- Pb3Sr2Si3O11 (P-6, no. 174): DFT (r2SCAN) shear elastic modulus 29 GPa, modulus of elasticity 69 GPa
- Tc2NaK3O8 (C2/m, no. 12): DFT (r2SCAN) T_N 3.8 K, T_MFA 7.6 K
- Hg2GeSiAs4 (I-4, no. 82), (101) slab, As-terminated, with Hg beneath: r²SCAN+rVV10 workfunction 4.7 eV
- Zn3WN4 (I-42m): r²SCAN shifted to the HSE06 gap RI at 589 nm (polarization ⊥ c) 2.60, refractive index along the c axis at 589 nm 2.62
- VNi2 on BP(001): r²SCAN with HSE06 band edges (remark: this method failed its lab check) n-type barrier height 1.12 eV, p-type barrier height 0.82 eV
- PtFe8Nb3 (P3m1, no. 156): DFT (r2SCAN) ρλ product along the least favorable axis 20.3 ×10⁻¹⁶ Ω m², current spin polarization 1 %
- Al3AgAs2Te2 (P-4m2, no. 115), CB electrons: HSE06 + spin-orbit coupling maximum S²σ/τ at 300 K 9.1 ×10¹⁰ W/(m K² s), maximum S²σ/τ at 600 K 33 ×10¹⁰ W/(m K² s), maximum S²σ/τ at 900 K 65 ×10¹⁰ W/(m K² s)
- Cr3GaZn2Se8 (R-3m, no. 166): DFT (r2SCAN) main component V_zz of the EFG tensor at Zn 0.27 ×10²¹ V/m², quadrupole asymmetry parameter for zinc 0.00, size of the Zn NMR quadrupolar coupling C_Q 0.788 MHz, highest nuclear quadrupole resonance frequency of zinc 0.236 MHz, main component V_zz of the EFG tensor at Ga -0.44 ×10²¹ V/m², quadrupole asymmetry parameter for gallium 0.00
- Pt2GaGe (P21/m): DFT (r2SCAN) cell volume per atom 16 Å³/atom
- PbTi8Ge3 (Imm2, no. 44), pressure: 7.5 GPa: PET-MAD-S 1.6 (machine-learned potential) (remark: without LO-TO splitting) maximum zone-center phonon frequency (no LO-TO splitting) 329 cm⁻¹
- ZrCa2O4 (Pbam, no. 55), (010) slab, t_film = 9.8 Å: MACE-MPA-0 (machine-learned potential) specific surface energy 1.1 J/m²
- wurtzite-stannite HgCu2SiS4, (010) slab: DFT (r2SCAN) E_vac − E_VBM 5.3 eV
- BaHfSi2O7 (C2): DFT (r2SCAN) elastic stiffness constant C46 27.4 GPa
- Ti2Ge (P63/mmc): DFT (r2SCAN) d ln μ/d ln V of the magnetic moment μ 4.81, bulk modulus 137 GPa
- Sn2GeSi2 (R-3m, no. 166), (0001) in-plane biaxial strain of -0.8%: DFT (PBEsol) softest optical mode frequency at q = 0 (negative if unstable) 28.87 cm⁻¹
- AgCsTeF6 (P1, no. 1): DFT (r2SCAN) computed VBM–CBM gap 3.8 eV